rhombohedral GaCo3Mg2 in R-3m, No. 166 by PBEsol -> total magnetic moment per atom 0.6 μ_B/atom
tetragonal ZnAgAu2 in P4/mmm, No. 123, (110) surface, 10.4 Å thick layer by BEEF-vdW (remark: doubtful) -> work function φ 4.7 eV
Sr3Ca12Mg in P4/mmm by r2SCAN -> principal EFG component V_zz at the Mg site 0.27 ×10²¹ V/m², η_Q(Mg) 0.00, modulus of the magnesium nuclear quadrupole coupling e²Qq/h 1.31 MHz, highest ν_NQR(Mg) 0.394 MHz
interface between silver and rhenium by r2SCAN -> γ_int 1.59 J m⁻², ideal work of adhesion 2.07 J m⁻²